First-principles data

Formula, Symmetry, System, Theory, WF [eV], experiment
Ba4Pb3Ti4Nb4O24, P-3m1, (10-10) surface, r2SCAN meta-GGA, 3.08, -
Sc2BiS, R-3m, "(11-20) surface, 5.7 Å film", HISS, 3.75, -
palladium germanide Pd13Ge2, "P-1, No. 2", (-211) facet, r2SCAN meta-GGA, 4.96, -
intermetallic Ca13Al14(001) surface, "C2/m, No. 12", "Al-terminated, with CaAl2 beneath", r2SCAN meta-GGA, 3.33, -
MgNiIn, Fddd, "(001) surface, no spin", r2SCAN meta-GGA, 3.60, -
α-Nb2C(100) surface, "Pnma, No. 62", "Nb-terminated, with C beneath", r2SCAN meta-GGA, 3.35, -
Mg5Pt2, C2/c, "(001) surface, 11.2 Å film", HISS, 3.85, -
Hf2ZrPtAu2Al3(102) surface, "Amm2, No. 38", "PtAl-terminated, with Zr beneath", r2SCAN meta-GGA, 4.41, -
Ti3S4, P63/m, "(30-31) surface, ending in S (out of TiS2) over TiS (out of TiS2) and S", r2SCAN meta-GGA, 4.30, -
Ta, Im-3m, "(311) surface, 6.4 Å film", vdW-DF2, 4.27, Ta (Im-3m): work function = 4.19 eV (thermionic emitter)
hafnium telluride Hf3Te, "I-4, No. 82", (110) facet, r2SCAN meta-GGA, 3.91, -
intermetallic Y2FeGa8(100) surface, "P4/mmm, No. 123", "Y2FeGa3-terminated, with 5 Ga beneath", r2SCAN meta-GGA, 3.53, -
barium lanthanum telluride BaLaTe2, "R-3m, No. 166", "(10-10) facet, film 8.0 angstroms in thickness", HSE06 hybrid DFT, 3.04, -
intermetallic Sm3Mg4Ga4(011) surface, "Immm, No. 71", -, r2SCAN meta-GGA, 3.15, -
intermetallic Cu2ZrSn(10-12) surface, "P63/mmc, No. 194", -, r2SCAN meta-GGA, 4.03, -
intermetallic FePd3(11-20) surface, "R-3m, No. 166", film 4.1 angstroms in thickness, r2SCAN meta-GGA, 4.48, -